Calculated properties

NiCo$_3$Fe$_3$ in No. 107; DFT-PBEsol; transverse speed of sound in a polycrystal: 2.954 km/s; elastic Debye temperature: 447.2 K